Calculated properties

formula  symmetry  method  remark  result
Tl4Nb2S11  P-1  revPBE  it relaxed far from the starting structure  ΔE_f -0.6 eV atom⁻¹
Ti5GaAl2 intermetallic  I4/mmm  DFT (r2SCAN)  -  density of states at the Fermi level 0.92 per eV per atom